First-principles data

With CCSD(T) embedded in RPA+, we obtain for H migration by the interstitial mechanism in Al2O3 (θ-phase, charge +1) (remark: this method missed its lab check) a migration barrier along [0 1 0] of 0.37 eV.
With HSE06 + SOC, we obtain for n-type carriers in Ba₂HfO₄ [Pbam, no. 55] a maximum power factor per unit relaxation time (PF/τ) at room temperature of 3.8 ×10¹⁰ W/(m K² s), a maximum power factor per unit relaxation time (PF/τ) at 600 K of 10 ×10¹⁰ W/(m K² s) and a maximum power factor per unit relaxation time (PF/τ) at 900 K of 19 ×10¹⁰ W/(m K² s).
Calculations on PtTa₂Te₆ [C2/m, no. 12] (under an applied pressure of 2 GPa) with HSE06+D3(BJ) yield a theoretical band gap of 0.0 eV.
Calculations on Rh3In2S2 [R-3m] with r2SCAN yield a (ρλ)_max (worst transport axis) of 20.5 ×10⁻¹⁶ Ω m².